We ran r2SCAN on tetragonal BeLiAs [P4/nmm, #129] and found that its shear modulus of elasticity is 37.6 GPa, its E-modulus is 92.5 GPa, its Poisson coefficient is 0.23, its ρ is 3.49 g/cm³, its bulk modulus B is 56.1 GPa and its Ranganathan–Ostoja-Starzewski anisotropy index is 1.8. Measurements on BeLiAs (P4/nmm) find a density of 3.41 g/cm³ (ZrSiS type, single crystal).
When Nb4O5 (101) (P42/nmc) grown on SrMg2As2 (10-11) (P-3m1) is calculated with r2SCAN+rVV10, the shortest interatomic distance across the interface is 1.97 Å and the interface dipole Δ is 0.43 eV.